We ran G₀W₀@r2SCAN on RbKF2 [P63/mmc] (start: r²SCAN) and found that its smallest vertical quasi-particle gap at the G₀W₀ level with an r²SCAN reference is 10.12 eV and its G₀W₀/r²SCAN gap difference E_g(direct) − E_g(fundamental) is 0.00 eV.